formula & symmetry & functional & remark & energy relative to the composition-weighted average of KHO and CsHO in their Cmc21 forms [meV per atom] \\
\hline
KCsH2O2 & #1 & r²SCAN & doubtful: the cell and its end members may not have kept one structure & 27.48 \\